Computed values

[r²SCAN] AgMg2GaSe4 (Pmn21): longest Mg bond length in the first coordination shell = 2.578 angstrom